Simulation summary

compound & space group & method & remark & result \\
\hline
Mn3CrO4 & P-42m & r2SCAN+U & - & total magnetic moment 1.00 μB/formula unit \\
Cs2BeSiS4 & Imm2 & PBE & - & magnetic moment 0.00 μB/formula unit \\
Sr6ZnIr2O12 & C2/m & r2SCAN & - & magnetic moment per formula unit 0.00 μB \\
SrFe$_{2}$S$_{4}$ & I422 & r2SCAN & - & total spin moment per formula unit 0.00 μB \\
Hf3VCo4 & P4/mmm & LDA & - & total magnetic moment 0.00 μB/formula unit \\
Ni5SbSe2 & I4/mmm & r2SCAN+rVV10 & - & total spin moment 0.00 μB per formula unit \\
KPtO2 & P2/m & r2SCAN+rVV10 & - & net magnetic moment 0.00 μB/formula unit \\
chalcopyrite Ga$_{2}$AsP & - & r2SCAN & - & magnetic moment per formula unit 0.00 μB \\
La4Mn3FeSi4 & I-42m & PBEsol & another spin order may be lower & magnetic moment per formula unit 5.01 μB \\
Ir2Zn2In & P-3m1 & r2SCAN & - & net magnetic moment 0.00 μB per formula unit \\
AlBN2 & Pna21 & HSE06 & - & magnetic moment 0.00 μB per formula unit \\
BiGe$_{3}$Te$_{6}$ & P2$_{1}$/m & r2SCAN+rVV10 & - & net moment 0.00 μB/formula unit \\